Calculated properties

formula  space group  system  functional  remark  result
Li4UO5  I4/m  +1.5% biaxial strain in the (001) plane  DFT-HSE06  -  volume 10.1 Å³/atom
BiSbTe₃  P2/m, no. 10  holes  HSE06 + spin-orbit coupling  -  highest power factor over relaxation time (300 K) 19 ×10¹⁰ W/(m K² s); highest power factor over relaxation time (600 K) 35 ×10¹⁰ W/(m K² s)
iridium (111) bonded to lead fluoride (111) (fluorite type)  -  -  r2SCAN+rVV10 with HSE06 band edges  -  electron barrier 2.94 eV
Cs2B4O5(OH)4·H2O  P-1  -  DFT-r2SCAN  -  energy above hull 0.0 meV/atom; cohesive energy 5.07 eV/atom; density 3.05 g/cm³
barium zirconium oxide (BaZr₂O₅)  C2/m, no. 12  holes  r2SCAN + spin-orbit coupling  -  highest power factor over relaxation time (300 K) 4.7 ×10¹⁰ W/(m K² s); highest power factor over relaxation time (600 K) 9.3 ×10¹⁰ W/(m K² s); highest power factor over relaxation time (900 K) 17 ×10¹⁰ W/(m K² s)
a-ZTO (Sn:Zn = 63:37)  -  -  r2SCAN+rVV10  a learned potential made the glass  harmonic heat capacity (500 K) 0.471 J/(g K); harmonic heat capacity (600 K) 0.486 J/(g K)
barium manganese titanium sulfide (Ba₂MnTiS₆)  R3̄m, no. 166  -  DFT-r2SCAN  -  largest spin moment within a sphere 3.14 μB
yttrium nickel gallium germanide (Y₂NiGaGe₅)  Amm2, no. 38  -  isotropic Eliashberg theory in r2SCAN  -  superconducting temperature by isotropic Eliashberg theory 2.3 K